DFT results

Formula; Space group; System; Functional; Remark; Result
Ba3Br2O4Te; No. 38; -; r²SCAN+rVV10; -; volume per atom 23.5 Å³ per atom
CuAu-I ordered In0.5Ga0.5As; No. 115; pair made of S incorporated on the As sublattice and a Ga vacancy defect (S_As–Vac_Ga), compositionally ordered alloy; HSE06; S_As–v_Ga(0) may not be converged; "acceptor ionization energy (-/0) 0.05 eV; acceptor level (-/0) below Ec 0.58 eV"